Computed values

Within r²SCAN+rVV10, the (10-110) surface of TlTbSe2 (space group R-3m) (ending in Se over TlTb, from the bulk band edges) (remark: 4f levels left out) is found to have a surface IP of 4.51 eV. Ga<sub>2</sub>AlPAs<sub>2</sub> (0 1 0) (space group #44) (5.9-Å-thick slab) was studied in DFT (PBEsol), where its surface IP equals 5.19 eV. monoclinic potassium chromium trifluoride (0 1 0) (top layer a half-occupied layer of K, then F, from the bulk band edges) was studied in r²SCAN+U, where its surface IP equals 2.80 eV. SrVO<sub>3</sub> (0 1 0) (space group #11) (5.9-Å-thick slab) was studied in DFT-LDA, where its surface IP equals 2.61 eV. Within HSE06 hybrid DFT, a (1 0 0)-oriented surface of AgInW<sub>2</sub>O<sub>8</sub> (silver indium tungstate) (space group #13) (top layer a half-occupied layer of Ag, then O, from the bulk band edges) is found to have a surface IP of 5.55 eV. La<sub>2</sub>OSe<sub>2</sub> (1 0 1) (space group #62) (top layer Se (out of LaSe), then La (out of LaSe) and Se, from the bulk band edges) was studied in r²SCAN+rVV10, where its surface IP equals 5.95 eV. Ca<sub>2</sub>RhNbO<sub>6</sub> (0 1 0) (space group #14) (top layer 2 O, then Ca, from the bulk band edges) was studied in HSE06 hybrid DFT, where its surface IP equals 6.26 eV. Within r2SCAN meta-GGA, a (0 1 0)-oriented surface of Ca<sub>2</sub>Ta<sub>2</sub>O<sub>7</sub> (calcium pyrotantalate) (space group #63) is found to have a surface IP of 5.86 eV. Within r²SCAN+rVV10, MgInBr<sub>3</sub> (0 0 1) (space group #62) (top layer Br, then In, from the bulk band edges) is found to have a surface IP of 5.72 eV. A (0 1 0)-oriented surface of SrS<sub>3</sub> (strontium trisulfide) (space group #41) (top layer S, then SrS, from the bulk band edges) was studied in HSE06 hybrid DFT, where its surface IP equals 5.34 eV. Al<sub>2</sub>GeTe (1 1 0) (space group #122) was studied in r²SCAN+rVV10, where its surface IP equals 5.05 eV. Within r2SCAN meta-GGA, Pb<sub>3</sub>S<sub>2</sub>Te (0 1 0) (space group #15) (13.0-Å-thick slab) is found to have a surface IP of 4.86 eV. The (101) surface of chalcopyrite CuBSe2 (space group I-42d) (ending in Se over B, from the bulk band edges) was studied in HSE06 hybrid DFT, where its surface IP equals 5.66 eV. ordered Sr<sub>3</sub>BiAs<sub>0.5</sub>P<sub>0.5</sub> (1 0 -1) (space group #14) (top layer 2 Sr, then Sr, from the bulk band edges) was studied in r²SCAN+rVV10, where its surface IP equals 3.16 eV. YAg<sub>3</sub>P<sub>2</sub>S<sub>8</sub> (0 0 1) (space group #15) (top layer P, then 2 S and S, from the bulk band edges) was studied in HSE06 hybrid DFT, where its surface IP equals 6.00 eV. Y<sub>8</sub>Pt<sub>8</sub>O<sub>27</sub> (0 1 0) (space group #25) was studied in r2SCAN meta-GGA, where its surface IP equals 4.66 eV. Within r2SCAN meta-GGA, the (110) surface of TiSn2O4 (space group P42/mbc) (ending in Sn over O, from the bulk band edges) is found to have a surface IP of 4.72 eV. Within HSE06 hybrid DFT, the (100) surface of KBiP2S7 (space group P21/c) (ending in S over S and BiS, from the bulk band edges) is found to have a surface IP of 7.06 eV. Within DFT (PBEsol), Ba<sub>4</sub>SbTe<sub>2</sub>Cl (1 0 0) (space group #139) (10.3-Å-thick slab) is found to have a surface IP of 3.18 eV. A (2 0 1)-oriented surface of LiLu<sub>2</sub>O<sub>2</sub>(BO<sub>3</sub>) (space group #55) was studied in r2SCAN meta-GGA, where its surface IP equals 5.51 eV. BiCr<sub>3</sub>(BO<sub>3</sub>)<sub>4</sub> (01-12) (space group #155) (top layer O, then BiBO (out of BiCrB<sub>2</sub>O<sub>2</sub>) and O, from the bulk band edges) was studied in r²SCAN+U, where its surface IP equals 5.43 eV. LiSi<sub>2</sub>B (0 0 1) (space group #137) (top layer Li, then Si, from the bulk band edges) was studied in r2SCAN meta-GGA, where its surface IP equals 4.25 eV. Within r2SCAN meta-GGA, ordered Ba<sub>0.25</sub>Sr<sub>0.75</sub>O (2 0 1) (space group #65) is found to have a surface IP of 3.47 eV. Within HSE06 hybrid DFT, Ca<sub>4</sub>Ta<sub>2</sub>O<sub>9</sub> (1 0 -2) (space group #14) (top layer CaO, then Ca<sub>2</sub>O, from the bulk band edges) is found to have a surface IP of 5.97 eV.